First-principles data

## Rb2SnCd2Te4 (C2/m)
r²SCAN results
unit cell volume (18 atoms): 664.2 Å³

## orthorhombic SrHgTi₂O₆ (Immm)
GGA-PBE results
cell volume V: 477.2 Å³
number of atoms in the cell: 40
volume per atom: 11.93 Å³

## hexagonal Y₃CoAl₃Si₂ (P6̄2m)
SG4 results
cell volume: 164.9 Å³
number of formula units Z: 1

## tetragonal Mg₂HgO₃ (P4₂/mmc)
r2SCANh results
volume of the unit cell (Z = 2): 201.3 Å³
volume per atom: 16.78 Å³

## orthorhombic Sn₂PbSiO₈ (Cmmm)
r²SCAN results
volume of the conventional unit cell: 272.6 Å³
number of formula units Z: 2
volume per atom: 11.36 Å³

## cubic PdAl₂F₆ (Fm3̄m)
LDA results
unit cell volume: 456.7 Å³
number of atoms in the cell: 36

## Nb3AlC2 (P63/mmc)
rev-vdW-DF2 results
cell volume V (Z = 2): 160.8 Å³

## hexagonal Ni₅Pt (P6̄2m)
r²SCAN results
conventional cell volume: 68.82 Å³
number of atoms in the cell: 6

## CaNb2O6 (Pbam)
r²SCAN results
conventional cell volume (Z = 2): 235.4 Å³
volume per atom: 13.08 Å³

## monoclinic In₃Ga₃Al₂N₈ (Cm)
GGA-PBE results
conventional cell volume: 416.5 Å³
number of formula units Z: 2

## Mg2Pb (Fm-3m)
GGA-PBE results
volume of the unit cell (12 atoms): 335.4 Å³

## rhombohedral SrTiF₆ (strontium fluorotitanate) (R3̄)
r²SCAN results
unit cell volume (hexagonal axes): 303.6 Å³
number of formula units Z: 3

## monoclinic BiCoGeO₅ (P2₁/c)
r2SCAN+U+rVV10 results
cell volume (32 atoms): 378.6 Å³

## YH3 (Pm-3m)
GGA-PBEsol results
cell volume: 74.96 Å³
number of formula units Z: 1

## orthorhombic La₂LuSbO₇ (Imma)
r²SCAN results
unit cell volume: 633.2 Å³
number of formula units Z: 4

## monoclinic Cu₂ZnSiTe₃S (Cm)
r2SCAN+rVV10 results
conventional cell volume (16 atoms): 381.1 Å³

## orthorhombic Rb₂CdPb (Cmcm)
r²SCAN results
unit cell volume: 689.4 Å³
number of formula units Z: 4

## orthorhombic Mg₃Ir₄Sn (Pmmm)
r²SCAN results
cell volume V: 122.0 Å³
number of formula units Z: 1

## YbSi2 (P6/mmm)
r²SCAN results
conventional cell volume: 54.81 Å³
number of formula units Z: 1
volume per atom: 18.27 Å³

## tetragonal InGa₂BAs₄ (P4̄m2)
r²SCAN results
unit-cell volume: 173.0 Å³
number of atoms in the cell: 8

## Pb2Zn3S2Se3 (R3m)
r2SCAN50 results
volume of the unit cell (hexagonal axes, Z = 3): 805.5 Å³
volume per atom: 26.85 Å³

## trigonal In₄Sb (P3̄m1)
r²SCAN results
conventional cell volume: 134.3 Å³
number of atoms in the cell: 5

## tetragonal CuAlO₂ (copper aluminum dioxide) (I4̄2d)
vdW-DF-cx results
unit cell volume: 176.7 Å³
number of atoms in the cell: 16

## rock-salt CdTe (Fm-3m)
r2SCAN+rVV10 results
unit cell volume: 221.4 Å³
number of atoms in the cell: 8